At the DFT (LDA) level, zinc-blende hafnium(IV) carbide shows a unit cell volume of 122.0 Å³ and a number of formula units Z of 4. At the DFT (r2SCAN) level, V2MoAl in P42/mmc shows a unit cell volume (8 atoms) of 113.5 Å³ and a volume per atom of 14.19 Å³. According to HSE06+D3, InGaAlTe3 in Cm has a unit cell volume of 789.8 Å³, a number of formula units Z of 4 and a volume per atom of 32.91 Å³. According to DFT (r2SCAN), RbTaMoO6 in P1 has a unit cell volume of 561.6 Å³ and a number of formula units Z of 4.